First-principles data

Calculations on the palladium tin telluride PdSnTe3 (space group R-3m) with r2SCAN+rVV10 yield a B_0 of 43 GPa.
Calculations on NbW5Mo2 intermetallic (space group I4/mmm) with r2SCAN yield a nearest-neighbour Nb–W distance of 2.75 Å, a nearest-neighbour W–Mo distance of 2.75 Å and a minimum W–W interatomic distance of 2.75 Å.
Calculations on Nb2FePdSn2 (space group I-42d) with r2SCAN (remark: signs depend on the cell's orientation) yield an electronic term of the EO tensor element r63 of 1.50 pm/V and an electronic term of the EO tensor element r41 of 1.52 pm/V.
With r2SCAN+U, we obtain for the calcium vanadium oxide CaV5O7 (space group P2_1/m) a calculated energy gap of 0.1 eV.